Simulation summary

monoclinic KFeSiO4 (P21, #4) by r²SCAN+U+rVV10, for one domain at 0 K -> size of the longitudinal piezoelectric coefficient d along c 0.0 pC/N